Calculated properties

Sr2Sb2O2Se3 (space group C2/m) | HSE06 + SOC | thermopower S (undoped, T = 600 K): -56 μV/K | thermopower S (undoped, T = 900 K): 0 μV/K
Li2PtH2 (space group Immm) | r2SCAN + SOC (remark: The undoped crystal's own electrons and holes change the coefficient by 10 μV/K or more up to 10²¹ per cm³ at 300 K, up to 10²¹ at 600 K and up to 10²¹ at 900 K, and the second set's often at heavier doping and lower temperature too. Those values hang on the overlap, and on giving electrons and holes the same relaxation time. r2SCAN can close a real gap. HSE06 gives these bands no gap) | thermopower S (undoped, a direction, 300 K): 15 μV/K | thermopower S (undoped, a direction, 600 K): 29 μV/K | thermopower S (undoped, a direction, 900 K): 38 μV/K | undoped b-axis Seebeck coefficient at 300 K: -5 μV/K | undoped b-axis Seebeck coefficient at 600 K: -10 μV/K | undoped b-axis Seebeck coefficient at 900 K: -16 μV/K
BaAgAuSiTe4 (space group C2) | r2SCAN + SOC (remark: The undoped crystal's own electrons and holes change the coefficient by 10 μV/K or more up to 10¹⁸ per cm³ at 300 K, up to 10¹⁹ at 600 K and up to 10¹⁹ at 900 K, and the second set's often at heavier doping and lower temperature too. Those values hang on the gap, and on giving electrons and holes the same relaxation time. r2SCAN usually makes a gap too narrow. HSE06 gives these bands a gap of 0.44 eV) | thermopower S (undoped, T = 300 K): -17 μV/K | thermopower S (undoped, T = 600 K): 18 μV/K | thermopower S (undoped, T = 900 K): 21 μV/K
SrAg2SiSe2S2 (space group C2) | r2SCAN + SOC (remark: The undoped crystal's own electrons and holes change the coefficient by 10 μV/K or more up to 10¹⁸ per cm³ at 900 K, and the second set's often at heavier doping and lower temperature too. Those values hang on the gap, and on giving electrons and holes the same relaxation time. r2SCAN usually makes a gap too narrow. HSE06 gives these bands a gap of 1.35 eV) | thermopower S (undoped, T = 600 K): -164 μV/K | thermopower S (undoped, T = 900 K): -105 μV/K
CuZn2AlSe4 (space group I-42m) | r2SCAN + SOC | thermopower S (undoped, a direction, 900 K): -667 μV/K | undoped c-axis Seebeck coefficient at 900 K: -648 μV/K
SnTe2S6 (space group C2/m) | HSE06 + SOC | thermopower S (undoped, T = 600 K): -480 μV/K | thermopower S (undoped, T = 900 K): -285 μV/K
LaInTe2 (space group Amm2) | HSE06 + SOC | thermopower S (undoped, T = 300 K): -364 μV/K | thermopower S (undoped, T = 600 K): -168 μV/K | thermopower S (undoped, T = 900 K): -90 μV/K
DyPt3B (space group P4mm) | r2SCAN + SOC (remark: The undoped crystal's own electrons and holes change the coefficient by 10 μV/K or more up to 10²¹ per cm³ at 300 K, up to 10²¹ at 600 K and up to 10²¹ at 900 K, and the second set's often at heavier doping and lower temperature too. Those values, of which some even have their sign reversed, hang on the overlap, and on giving electrons and holes the same relaxation time. r2SCAN can close a real gap. In the DFT code and without spin-orbit coupling, HSE06 gives these bands no gap) | thermopower S (undoped, T = 300 K): -1 μV/K | thermopower S (undoped, T = 600 K): -1 μV/K | thermopower S (undoped, T = 900 K): 0 μV/K
rhombohedral AgBiSe2 (space group R-3m) | r2SCAN + SOC (remark: The undoped crystal's own electrons and holes change the coefficient by 10 μV/K or more up to 10¹⁸ per cm³ at 300 K, up to 10¹⁹ at 600 K and up to 10²⁰ at 900 K, and the second set's often at heavier doping and lower temperature too. Those values hang on the gap, and on giving electrons and holes the same relaxation time. r2SCAN usually makes a gap too narrow. HSE06 gives these bands a gap of 0.38 eV) | thermopower S (undoped, a direction, 300 K): 25 μV/K | thermopower S (undoped, a direction, 600 K): 52 μV/K | thermopower S (undoped, a direction, 900 K): 73 μV/K | undoped c-axis Seebeck coefficient at 300 K: 454 μV/K | undoped c-axis Seebeck coefficient at 600 K: 382 μV/K | undoped c-axis Seebeck coefficient at 900 K: 293 μV/K
HgCdTe2 (space group Pmn21) | r2SCAN + SOC (remark: The undoped crystal's own electrons and holes change the coefficient by 10 μV/K or more up to 10¹⁸ per cm³ at 300 K, up to 10¹⁹ at 600 K and up to 10²⁰ at 900 K, and the second set's often at heavier doping and lower temperature too. Those values, of which some even have their sign reversed, hang on the gap, and on giving electrons and holes the same relaxation time. r2SCAN usually makes a gap too narrow. HSE06 gives these bands a gap of 0.45 eV) | thermopower S (undoped, a direction, 300 K): -167 μV/K | thermopower S (undoped, a direction, 600 K): -112 μV/K | thermopower S (undoped, a direction, 900 K): -95 μV/K | undoped b-axis Seebeck coefficient at 300 K: -175 μV/K | undoped b-axis Seebeck coefficient at 600 K: -114 μV/K | undoped b-axis Seebeck coefficient at 900 K: -97 μV/K
CaAs2 (space group P21/m) | r2SCAN + SOC (remark: The undoped crystal's own electrons and holes change the coefficient by 10 μV/K or more up to 10¹⁹ per cm³ at 300 K, up to 10¹⁹ at 600 K and up to 10²⁰ at 900 K, and the second set's often at heavier doping and lower temperature too. Those values, of which some even have their sign reversed, hang on the overlap, and on giving electrons and holes the same relaxation time. r2SCAN can close a real gap) | thermopower S (undoped, T = 600 K): -28 μV/K | thermopower S (undoped, T = 900 K): -40 μV/K
BaRu2Ge2 (space group Fddd) | r2SCAN + SOC (remark: The undoped crystal's own electrons and holes change the coefficient by 10 μV/K or more up to 10²¹ per cm³ at 300 K, up to 10²¹ at 600 K and up to 10²¹ at 900 K, and the second set's often at heavier doping and lower temperature too. Those values hang on the overlap, and on giving electrons and holes the same relaxation time. HSE06 gives these bands no gap) | thermopower S (undoped, T = 300 K): 36 μV/K | thermopower S (undoped, T = 600 K): 30 μV/K | thermopower S (undoped, T = 900 K): 17 μV/K
alpha-NaFeO2-type SrHfN2 (space group R-3m) | HSE06 + SOC | thermopower S (undoped, T = 600 K): -363 μV/K | thermopower S (undoped, T = 900 K): -296 μV/K
HfCoAs (space group Pnma) | r2SCAN + SOC (remark: The undoped crystal's own electrons and holes change the coefficient by 10 μV/K or more up to 10²¹ per cm³ at 300 K, up to 10²¹ at 600 K and up to 10²¹ at 900 K, and the second set's often at heavier doping and lower temperature too. Those values, of which some even have their sign reversed, hang on the overlap, and on giving electrons and holes the same relaxation time. r2SCAN can close a real gap. HSE06 gives these bands no gap) | thermopower S (undoped, a direction, 300 K): 29 μV/K | thermopower S (undoped, a direction, 600 K): 20 μV/K | thermopower S (undoped, a direction, 900 K): -1 μV/K | undoped b-axis Seebeck coefficient at 300 K: -29 μV/K | undoped b-axis Seebeck coefficient at 600 K: -42 μV/K | undoped b-axis Seebeck coefficient at 900 K: -37 μV/K
half-Heusler LiGaSi | r2SCAN + SOC (remark: The undoped crystal's own electrons and holes change the coefficient by 10 μV/K or more up to 10¹⁹ per cm³ at 600 K and up to 10²⁰ at 900 K, and the second set's often at heavier doping and lower temperature too. Those values hang on the gap, and on giving electrons and holes the same relaxation time. r2SCAN usually makes a gap too narrow. HSE06 gives these bands a gap of 0.54 eV) | thermopower S (undoped, T = 300 K): 132 μV/K | thermopower S (undoped, T = 600 K): 100 μV/K | thermopower S (undoped, T = 900 K): 81 μV/K
In2Te5(I) (space group Cc) | HSE06 + SOC | thermopower S (undoped, T = 600 K): -251 μV/K | thermopower S (undoped, T = 900 K): -199 μV/K
TiCoBi (space group F-43m) | r2SCAN + SOC (remark: The undoped crystal's own electrons and holes change the coefficient by 10 μV/K or more up to 10¹⁹ per cm³ at 900 K, and the second set's often at heavier doping and lower temperature too. Those values hang on the gap, and on giving electrons and holes the same relaxation time. HSE06 gives these bands a gap of 1.10 eV) | thermopower S (undoped, T = 600 K): 162 μV/K | thermopower S (undoped, T = 900 K): 96 μV/K
SnSe2 (space group Fd-3m) | r2SCAN + SOC (remark: The undoped crystal's own electrons and holes change the coefficient by 10 μV/K or more up to 10¹⁹ per cm³ at 600 K and up to 10²⁰ at 900 K, and the second set's often at heavier doping and lower temperature too. Those values, of which some even have their sign reversed, hang on the gap, and on giving electrons and holes the same relaxation time. r2SCAN usually makes a gap too narrow. HSE06 gives these bands a gap of 0.92 eV) | thermopower S (undoped, T = 300 K): -289 μV/K | thermopower S (undoped, T = 600 K): -206 μV/K | thermopower S (undoped, T = 900 K): -169 μV/K
LiLaGe2 (space group Pnma) | r2SCAN + SOC (remark: The undoped crystal's own electrons and holes change the coefficient by 10 μV/K or more up to 10²¹ per cm³ at 300 K, up to 10²¹ at 600 K and up to 10²¹ at 900 K, and the second set's often at heavier doping and lower temperature too. Those values, of which some even have their sign reversed, hang on the overlap, and on giving electrons and holes the same relaxation time. r2SCAN can close a real gap. HSE06 gives these bands no gap) | thermopower S (undoped, T = 300 K): 5 μV/K | thermopower S (undoped, T = 600 K): 4 μV/K | thermopower S (undoped, T = 900 K): -5 μV/K
CaSn5Se6 (space group C2/m) | r2SCAN + SOC (remark: The undoped crystal's own electrons and holes change the coefficient by 10 μV/K or more up to 10¹⁹ per cm³ at 600 K and up to 10¹⁹ at 900 K, and the second set's often at heavier doping and lower temperature too. Those values hang on the gap, and on giving electrons and holes the same relaxation time. r2SCAN usually makes a gap too narrow. HSE06 gives these bands a gap of 0.35 eV) | thermopower S (undoped, T = 300 K): 20 μV/K | thermopower S (undoped, T = 600 K): 24 μV/K | thermopower S (undoped, T = 900 K): 18 μV/K
C (space group R-3m) | r2SCAN + SOC (remark: The undoped crystal's own electrons and holes change the coefficient by 10 μV/K or more up to 10²⁰ per cm³ at 300 K, up to 10²⁰ at 600 K and up to 10²⁰ at 900 K, and the second set's often at heavier doping and lower temperature too. Those values, of which some even have their sign reversed, hang on the overlap, and on giving electrons and holes the same relaxation time. r2SCAN can close a real gap. HSE06 gives these bands no gap) | thermopower S (undoped, a direction, 300 K): -5 μV/K | thermopower S (undoped, a direction, 600 K): -5 μV/K | thermopower S (undoped, a direction, 900 K): -3 μV/K | undoped c-axis Seebeck coefficient at 300 K: 13 μV/K | undoped c-axis Seebeck coefficient at 600 K: 19 μV/K | undoped c-axis Seebeck coefficient at 900 K: 26 μV/K
Ta3B2 (space group P4/mbm) | r2SCAN + SOC (remark: The undoped crystal's own electrons and holes change the coefficient by 10 μV/K or more up to 10²¹ per cm³ at 300 K, up to 10²¹ at 600 K and up to 10²¹ at 900 K, and the second set's often at heavier doping and lower temperature too. Those values hang on the overlap, and on giving electrons and holes the same relaxation time. r2SCAN can close a real gap) | thermopower S (undoped, T = 300 K): 5 μV/K | thermopower S (undoped, T = 600 K): 10 μV/K | thermopower S (undoped, T = 900 K): 15 μV/K
Ba2AuN (space group R-3m) | r2SCAN + SOC (remark: The undoped crystal's own electrons and holes change the coefficient by 10 μV/K or more up to 10¹⁸ per cm³ at 600 K and up to 10¹⁹ at 900 K, and the second set's often at heavier doping and lower temperature too. Those values, of which some even have their sign reversed, hang on the gap, and on giving electrons and holes the same relaxation time. r2SCAN usually makes a gap too narrow. HSE06 gives these bands a gap of 0.93 eV) | thermopower S (undoped, T = 600 K): -225 μV/K | thermopower S (undoped, T = 900 K): -177 μV/K
DyCuSn (space group P63mc) | r2SCAN + SOC (remark: The undoped crystal's own electrons and holes change the coefficient by 10 μV/K or more up to 10²⁰ per cm³ at 300 K, up to 10²⁰ at 600 K and up to 10²¹ at 900 K, and the second set's often at heavier doping and lower temperature too. Those values, of which some even have their sign reversed, hang on the overlap, and on giving electrons and holes the same relaxation time. r2SCAN can close a real gap. In the DFT code and without spin-orbit coupling, HSE06 gives these bands no gap) | thermopower S (undoped, a direction, 300 K): -13 μV/K | thermopower S (undoped, a direction, 600 K): -24 μV/K | thermopower S (undoped, a direction, 900 K): -30 μV/K | undoped c-axis Seebeck coefficient at 300 K: -16 μV/K | undoped c-axis Seebeck coefficient at 600 K: -28 μV/K | undoped c-axis Seebeck coefficient at 900 K: -34 μV/K